With r2SCAN meta-GGA, we obtain for AlInSc3N5 (Imm2) a cell volume V (20 atoms) of 221.2 Å³.

With r2SCAN meta-GGA, we obtain for A15 V3Ir (Pm-3n) a cell volume V (Z = 2) of 107.6 Å³.